S2Te4Zr3 (P3m1, trigonal) by r2SCAN+rVV10 => reflectivity at 450 nm 25 %, reflectivity at 550 nm 38 %, reflectivity at 633 nm 49 %, reflectivity at 650 nm 50 %
PtZnBi (F-43m) by r2SCAN => reflectivity at 450 nm 55 %, reflectivity at 550 nm 51 %, reflectivity at 633 nm 50 %, reflectivity at 650 nm 50 %
Ti5Zn2C3 (R-3m) by r2SCAN => reflectivity at 450 nm 49 %, reflectivity at 550 nm 38 %, reflectivity at 633 nm 40 %, reflectivity at 650 nm 40 %
intermetallic HfNiAl2 (Cmcm, orthorhombic) by r2SCAN => reflectivity at 450 nm 46 %, reflectivity at 550 nm 54 %, reflectivity at 633 nm 55 %, reflectivity at 650 nm 55 %
niobium copper silicide (NbCuSi) (I4/mmm, tetragonal) by r2SCAN => reflectivity at 450 nm 48 %, reflectivity at 550 nm 51 %, reflectivity at 633 nm 52 %, reflectivity at 650 nm 52 %
TiCuGeAs (P4/nmm) by r2SCAN => reflectivity at 450 nm 51 %, reflectivity at 550 nm 50 %, reflectivity at 633 nm 49 %, reflectivity at 650 nm 50 %
intermetallic Nb3Mo2Rh (P4/mmm, tetragonal) by r2SCAN => reflectivity at 450 nm 57 %, reflectivity at 550 nm 68 %, reflectivity at 633 nm 71 %, reflectivity at 650 nm 71 %
Hf2SnN (R3m) by r2SCAN => reflectivity at 450 nm 49 %, reflectivity at 550 nm 52 %, reflectivity at 633 nm 52 %, reflectivity at 650 nm 52 %
magnesium iridium beryllium boride (Mg2Ir5BeB2) (P4/mbm, tetragonal) by r2SCAN => reflectivity at 450 nm 40 %, reflectivity at 550 nm 42 %, reflectivity at 633 nm 48 %, reflectivity at 650 nm 49 %
CeFeSiN (P4/nmm) by r2SCAN => reflectivity at 450 nm 39 %, reflectivity at 550 nm 41 %, reflectivity at 633 nm 46 %, reflectivity at 650 nm 46 %
intermetallic BaZn2GaAl (I4mm, tetragonal) by r2SCAN => reflectivity at 450 nm 52 %, reflectivity at 550 nm 54 %, reflectivity at 633 nm 52 %, reflectivity at 650 nm 50 %
P4Sc8Se3 (C2/m, monoclinic) by r2SCAN => reflectivity at 450 nm 32 %, reflectivity at 550 nm 27 %, reflectivity at 633 nm 29 %, reflectivity at 650 nm 29 %